[DFT-HSE06] TaCa3N3 in #63: theoretical band gap = 1.22 eV
[DFT-HSE06] W2AcRbO8 in #12: theoretical band gap = 5.28 eV
[DFT-HSE06] C6H7IN2S in #2: theoretical band gap = 2.20 eV
[DFT-HSE06] Y2Te3 in Fddd: theoretical band gap = 1.29 eV
[QSGW with the vertex] Li2SiO3 (lithium metasilicate) in #36, on the r2SCAN structure: theoretical band gap = 9.72 eV
[DFT-PBEsol] Zn4OTe2S in #111: theoretical band gap = 0.00 eV
[DFT (LDA)] AgCu3 in C2/m, +1.2% biaxial strain in the (001) plane: theoretical band gap = 0.00 eV
[DFT-HSE06] C10H8N2O5 in #46: theoretical band gap = 2.10 eV
[DFT-HSE06] BeZnO2 in #26: theoretical band gap = 4.43 eV
[DFT-HSE06] ZrAgRbTe2S in #11: theoretical band gap = 0.56 eV
[optB88-vdW] Zn2BaSb2, (100) slab, about 13 Å thick (on the ordered crystal's own axes), with Cd for the outermost Zn: theoretical band gap = 0.00 eV
[DSH] Zn2SrO3 in #71: theoretical band gap = 4.00 eV
[vdW-DF3-opt2] Al2InC in #166: theoretical band gap = 0.00 eV
[r²SCAN+rVV10] PdPbH2F8 in #12: theoretical band gap = 2.04 eV
[DFT-HSE06] SnAu2CdSe4 in #15: theoretical band gap = 0.52 eV
[GW (G0W0 from r²SCAN)] Au4Rb6BrCl in #139, on the lattice of Cs6Au4BrCl: theoretical band gap = 2.62 eV
[SCAN0] CsBrF6 (cesium hexafluorobromate) in #166: theoretical band gap = 6.21 eV
[DFT-r2SCAN] Y5Ni in C2/m: theoretical band gap = 0.00 eV
[r²SCAN+rVV10] SnGaBi2Te6 in #164 (remark: without spin-orbit coupling): theoretical band gap = 0.16 eV
[DFT-HSE06] In3Ti in #139: theoretical band gap = 0.00 eV
[r²SCAN+rVV10] Pb3Cd2S3Se2 in #44: theoretical band gap = 1.14 eV
[rMS-RPBEl] InRu3Sc4 in #123: theoretical band gap = 0.00 eV
[HISS] Al4Ni2IrRu (11-20) surface in #166, 10.4 Å film: theoretical band gap = 0.00 eV
[r²SCAN+SOC] CdZn3SSe2Te in #1: theoretical band gap = 1.39 eV
[DFT-HSE06] GaHgS2 in #140, on the lattice of InGaS2: theoretical band gap = 0.00 eV
[ωB97X] Pb4SSe2Te in #123, +1% biaxial strain in the (001) plane: theoretical band gap = 4.33 eV
[DFT-r2SCAN] Ag5Pb2O6 in P-31m: theoretical band gap = 0.00 eV; vs experiment: band gap = 0 eV (a metal, no gap)
[DD-RSH-CAM with spin-orbit coupling] Ca2SeS in #187: theoretical band gap = 3.95 eV
[mBJ] GaIn3N2As2 in #8, -1% biaxial strain in the (010) plane: theoretical band gap = 0.00 eV
[DFT-HSE06] wurtzite cadmium selenide, +1.6% biaxial strain in the (11-20) plane, other dimensions held: theoretical band gap = 1.43 eV; vs experiment: unstrained CdSe (α, P63mc): band gap = 1.74 eV (298 K)
[SOGGA] BaMn2Bi2 in I4/mmm, at 0.5 GPa: theoretical band gap = 0.00 eV
[DFT-r2SCAN] Al2Au3Y in #65: theoretical band gap = 0.00 eV